Q: What does PET-MAD-S 1.6 (machine-learned potential) give for IrSeTeY6 in P-62c?
A: The unit cell volume is 468.8 Å³ and the number of formula units Z is 2.

Q: What does r2SCAN give for Pd8Te in I4/mmm?
A: The unit cell volume is 280.3 Å³ and the number of atoms in the cell is 18.

Q: What does LDA give for SiY2 in R-3m?
A: The unit cell volume (hexagonal axes) is 247.7 Å³, the number of atoms in the cell is 9 and the volume per atom is 27.52 Å³.

Task: estimate the r²SCAN+rVV10 result for CdCeH7Sc in C2/m.
Answer: unit cell volume 396.8 Å³ and number of formula units Z 4

Task: estimate the MACE-MPA-0+D3(BJ) (machine-learned potential) result for CdLiO4P in I-4.
Answer: unit cell volume (Z = 2) 186.7 Å³ and volume per atom 13.34 Å³

Task: estimate the r2SCAN result for NaCu3ZrSe2S2 in Cmm2.
Answer: unit cell volume 396.4 Å³, number of formula units Z 2 and volume per atom 22.02 Å³

Q: What does r²SCAN+rVV10 give for HgMn2Te2 in I4/mmm?
A: The unit cell volume is 291.6 Å³ and the number of formula units Z is 2.

Q: What does SCAN give for Au2MgY in Fm-3m?
A: The unit cell volume (16 atoms) is 321.3 Å³ and the volume per atom is 20.08 Å³.